Simulation summary

1. NpAg2KBr8 in P-1: r²SCAN+U Ag 4d PDOS at E_F (states/eV/Ag atom) 0.26, Np 6d PDOS at E_F (states/eV/Np atom) 0.007, Np 5f PDOS at E_F (states/eV/Np atom) 0.032, Br 4p PDOS at E_F (states/eV/Br atom) 0.16